rVV10 predicts that C6H16Cu2N2O12 (P-1, triclinic) has a frequency of the lowest Γ-point optical mode (negative values denote imaginary frequencies) of 46.81 cm-1.

HSE06 gives MgBiSeS (R3m) a density of states N(E) averaged over approximately EF ± 0.2 eV of 0.252 states/eV per atom and a Fermi velocity averaged over the Fermi surface of 7.235 10⁵ m/s.

r2SCAN gives IrPt5 (C2/m) a frequency of the lowest Γ-point optical mode (negative values denote imaginary frequencies) of 70.52 cm-1.

HSE06 predicts that KAg5F8 (P1) has a calculated band gap Eg of 1.1 eV.

r2SCAN gives Sr2Au6ZnSn (C2/m, monoclinic) a CIE 1976 lightness of 84, an a* (CIELAB colour) of 1, a CIE b* of 0.00 and a CIELAB chroma of 1.

r2SCAN predicts that Nb2FeRu5B2 (P4/mbm, tetragonal) has a plasma energy ħω_p of 3.15 eV, a root-mean-square Fermi velocity of 3.37 ×10⁵ m/s, a product of electrical resistivity ρ and carrier mean free path λ of 17.8 ×10⁻¹⁶ Ω m², a lowest plasma frequency ωp of 2.19 eV, a ħω_p (max) of 4.48 eV and a ρλ along the most favorable axis of 9.63 ×10⁻¹⁶ Ω m².

HSE06 predicts that a neutral Ba-on-Sr antisite (next to 6 Ba and 6 Sr) in Ba2Sr7 (P-31m, trigonal) (27-site supercell) (remark: doubtful) has a calculated HOMO-LUMO energy gap ΔEHL of 0.039 eV.

HSE06+BSE gives CaAgRhH6 (F-43m) (-0.75% uniaxial strain along [001]) a BSE refractive index at 589 nm of 2.479.

r2SCAN+U and HSE06 predicts that LiFeMoO4Cl (P21/m, monoclinic) has a position of the strongest infrared absorption band of 809 cm-1, an absolute infrared intensity of the most intense band of 1566 km/mol, an IR intensity summed over all modes of 5075 km/mol and a highest infrared-active longitudinal optical mode frequency of 983 cm-1.

r2SCAN predicts that Mn3Ga (P4mm, tetragonal) has a calculated band gap Eg of 0.0 eV. Experiment gives Mn3Ga (tetragonal DO22, I4/mmm) a band gap of 0 eV (a metal, no gap).

r2SCAN+U predicts that iron oxyfluoride (FeOF) (Cmmm, orthorhombic) has a crystallographic density Dx of 4.56 g/cc and a ΔE vs. competing phases of 69 meV per atom. As measured, FeOF (rutile, P42/mnm) has a density of 4.56 g/cm³ (X-ray density, X-ray cell).

PBEsol gives LiMgLaPd2 (I-4m2) a frequency of the lowest Γ-point optical mode (negative values denote imaginary frequencies) of 81.41 cm-1.

r2SCAN predicts that SrFe2P2 (I4/mmm, tetragonal) has a G of 44.4 GPa, a Young modulus of 108 GPa, a Poisson's coefficient ν of 0.21, a crystallographic density Dx of 4.90 g/cc, an incompressibility K of 60.7 GPa and an elastic anisotropy index Aᵁ of 0.50.

r2SCAN+rVV10 gives BiBrCl4 (C2/c, monoclinic) a Bi-site Vzz of 12.3 ×10²¹ V/m², an asymmetry parameter of the electric field gradient at Bi of 0.07, a modulus of the bismuth nuclear quadrupole coupling e²Qq/h of 125 MHz, a maximum bismuth nuclear quadrupole resonance (NQR) frequency of 20.9 MHz, a Br-site Vzz of 122 ×10²¹ V/m² and an asymmetry parameter of the electric field gradient at Br of 0.01.

r2SCAN+rVV10 gives TlPH2Se2 (C2/m, monoclinic) a hole effective mass along b of 0.84 mₑ, an effective hole mass along a direction 14° from the a axis of 1.4 mₑ and a hole effective mass at 14° from the normal to the ab plane of 2.0 mₑ.

r2SCAN+rVV10 predicts that Sr5Bi3O (I4/mcm) has an E(lowest non-FM order) − E(FM) of -7 meV per magnetic atom.